With DFT-r2SCAN, we obtain for 193Ir Mössbauer spectroscopy of hexagonal ErIrSn (P-62m) a mean isomer shift against Ir metal of 0.69 mm/s. With DFT-r2SCAN, we obtain for 193Ir Mössbauer spectroscopy of orthorhombic Ir5PtAl6 (Cmmm) a mean isomer shift against Ir metal of -0.36 mm/s.